DFT results

| Compound | Functional | Remark | Result |
|---|---|---|---|
| Fm-3m NiSi2(111) on P21/c NdPO4(010) | r²SCAN+rVV10 | this method failed a lab check: work of separation | work per unit area to separate the interface into two free surfaces 0.60 J/m2 |
| chalcopyrite CaGeN2(100)/monoclinic Nb2O5(100) junction | r²SCAN+rVV10 | - | work per unit area to separate the interface into two free surfaces 2.48 J/m2; minimum distance across the interface d_min 1.81 Å; dipole potential step across the interface -1.36 eV |
| scheelite-type CaWO4(001)/cubic Si(110) junction, lattice match 4 | r²SCAN+rVV10 | - | work per unit area to separate the interface into two free surfaces 0.720 J/m2; minimum distance across the interface d_min 1.69 Å; dipole potential step across the interface -1.36 eV |
| cubic HfN(100)/cubic RuSi(100) junction | r²SCAN+rVV10 | this method failed a lab check: work of separation | work per unit area to separate the interface into two free surfaces 3.70 J/m2 |
| tetragonal Sn(100)/cubic NbO(110) junction | r²SCAN+rVV10 | - | work per unit area to separate the interface into two free surfaces 1.51 J/m2; minimum distance across the interface d_min 2.68 Å; work function difference (Sn minus NbO) 1.57 eV |
| hexagonal Tm(0001)/orthorhombic AlGaN2(010) [wurtzite (10-10)] junction | r²SCAN+rVV10 | this method failed a lab check: work of separation | work per unit area to separate the interface into two free surfaces 3.39 J/m2 |
| rhombohedral NaBiO3(0001)/trigonal CaMg2As2(0001) junction | r²SCAN+rVV10 | - | work per unit area to separate the interface into two free surfaces 2.35 J/m2; minimum distance across the interface d_min 1.76 Å; dipole potential step across the interface 0.528 eV |
| V(110) in contact with BaO(001) | r²SCAN+rVV10 | this method failed a lab check: a work of adhesion's change between two substrates | reversible work per unit area to separate the interface into two free surfaces 1.50 J/m2; work of adhesion (lesser of the work of separation and twice the metal surface energy) 1.50 J/m2; contact angle θ 119 degrees |
| tetragonal InGaSb2(100) [zincblende (110)]/monoclinic Y2SiO5(20-1) junction | r²SCAN+rVV10 | - | work per unit area to separate the interface into two free surfaces 0.604 J/m2; minimum distance across the interface d_min 1.87 Å; dipole potential step across the interface 0.958 eV |
| tetragonal Ba2PbO4(001)/cubic SnF3(100) junction | r²SCAN+rVV10 | - | work per unit area to separate the interface into two free surfaces 1.63 J/m2; minimum distance across the interface d_min 1.99 Å; dipole potential step across the interface -3.30 eV |
| Im-3m Fe(100) on Pnma SrHfO3(010) | r²SCAN+rVV10 | this method failed a lab check: work of separation | work per unit area to separate the interface into two free surfaces 2.11 J/m2 |
| Fm-3m Li3Sb(100) on Pm-3m BaSnO3(100) | r²SCAN+rVV10 | - | work per unit area to separate the interface into two free surfaces 2.08 J/m2; minimum distance across the interface d_min 1.95 Å; dipole potential step across the interface -1.13 eV |
| SiC(110) [F-43m]/monoclinic TiS3(001) junction | r²SCAN+rVV10 | - | work per unit area to separate the interface into two free surfaces 0.856 J/m2; minimum distance across the interface d_min 1.84 Å; dipole potential step across the interface -0.140 eV |
| B35 CoSn(10-10)/trigonal CaZn2P2(10-11) junction | r²SCAN+rVV10 | this method failed a lab check: work of separation | work per unit area to separate the interface into two free surfaces 1.31 J/m2 |
| hexagonal Ba4Ta2O9(10-12)/tetragonal RbN3(101) junction | r²SCAN+rVV10 | - | work per unit area to separate the interface into two free surfaces 0.727 J/m2; minimum distance across the interface d_min 2.65 Å; dipole potential step across the interface -0.481 eV |
| β-DyH2(111)/cubic TaN(100) junction | r²SCAN+rVV10 | - | work per unit area to separate the interface into two free surfaces 2.27 J/m2; minimum distance across the interface d_min 1.90 Å; work function difference (DyH2 minus TaN) -0.101 eV |
| t-HfO2(001)/monoclinic Zn3Mo2O9(10-2) junction | r²SCAN+rVV10 | - | work per unit area to separate the interface into two free surfaces 1.32 J/m2; minimum distance across the interface d_min 1.94 Å; dipole potential step across the interface 0.41 eV |
| face-centered cubic Al(110)/cubic MgAu(110) junction | r²SCAN+rVV10 | - | work per unit area to separate the interface into two free surfaces 1.84 J/m2; minimum distance across the interface d_min 2.58 Å; work function difference (Al minus MgAu) 0.0501 eV |
| Sb(0001) in contact with Ti-ended Ti2SC(0001) | r²SCAN+rVV10 | - | reversible work per unit area to separate the interface into two free surfaces 2.08 J/m2; contact angle θ 0 degrees; equilibrium interface separation deq 2.34 Å |
| orthorhombic Ag3PS4(100)/cubic BaSnO3(100) junction | r²SCAN+rVV10 | - | work per unit area to separate the interface into two free surfaces 0.835 J/m2; minimum distance across the interface d_min 2.34 Å; dipole potential step across the interface 0.184 eV |
| NaCl-type TbAs(100)/hexagonal BN(0001) junction | r²SCAN+rVV10 | this method failed a lab check: work of separation | work per unit area to separate the interface into two free surfaces 0.36 J/m2 |
| Cmcm NbB(001) on Pnma MoGe2(100) | r²SCAN+rVV10 | - | work per unit area to separate the interface into two free surfaces 3.90 J/m2; minimum distance across the interface d_min 2.20 Å; work function difference (NbB minus MoGe2) -1.41 eV |
| orthorhombic AgCu2PS4(010)/monoclinic As2Te3(001) junction | r²SCAN+rVV10 | - | work per unit area to separate the interface into two free surfaces 0.297 J/m2; minimum distance across the interface d_min 2.52 Å; dipole potential step across the interface 0.135 eV |
| Co(0001) on PbWO4(101) (scheelite structure) | r²SCAN+rVV10 | this method failed a lab check: a work of adhesion's change between two substrates | reversible work per unit area to separate the interface into two free surfaces 0.68 J/m2; work of adhesion (lesser of the work of separation and twice the metal surface energy) 0.68 J/m2; contact angle θ 137 degrees |
| orthorhombic Pd2B(101)/orthorhombic CaTiO3(010) junction | r²SCAN+rVV10 | this method failed a lab check: work of separation | work per unit area to separate the interface into two free surfaces 1.32 J/m2 |
| tetragonal AgGaSe2(103)/tetragonal AgInS2(103) junction, lattice match 4 | r²SCAN+rVV10 | - | reversible work per unit area to separate the interface into two free surfaces 1.37 J/m2; closest atomic contact across the interface 2.29 Å; potential energy step across the interfacial dipole layer -0.46 eV |
| 3R-CuCrO2(1-102)/cubic GeTe(100) junction | r²SCAN+rVV10 | - | work per unit area to separate the interface into two free surfaces 0.703 J/m2; minimum distance across the interface d_min 2.92 Å; dipole potential step across the interface 0.397 eV |
| RuAl(110) in contact with ZrN(110) | r²SCAN+rVV10 | - | reversible work per unit area to separate the interface into two free surfaces 3.40 J/m2; work of adhesion (lesser of the work of separation and twice the metal surface energy) 3.40 J/m2; contact angle θ 75 degrees; equilibrium interface separation deq 2.01 Å |
| cubic Rb2TeCl6(111)/trigonal Tm2O2S(0001) junction | r²SCAN+rVV10 | - | work per unit area to separate the interface into two free surfaces 0.416 J/m2; minimum distance across the interface d_min 3.05 Å; dipole potential step across the interface -0.737 eV |
| Cu3Au-type HfIr3(111)/hexagonal Ti2AlC(0001) junction | r²SCAN+rVV10 | - | work per unit area to separate the interface into two free surfaces 5.71 J/m2; minimum distance across the interface d_min 2.57 Å; work function difference (HfIr3 minus Ti2AlC) 0.18 eV |
| cubic HfW2(111)/α-Co2Si(001) junction | r²SCAN+rVV10 | - | work per unit area to separate the interface into two free surfaces 5.21 J/m2; minimum distance across the interface d_min 2.34 Å; work function difference (HfW2 minus Co2Si) 0.17 eV |
| hexagonal TaSi2(0001)/rhombohedral PdCoO2(0001) junction, lattice match 2 | r²SCAN+rVV10 | - | work per unit area to separate the interface into two free surfaces 6.06 J/m2; minimum distance across the interface d_min 2.41 Å; work function difference (TaSi2 minus PdCoO2) -0.138 eV |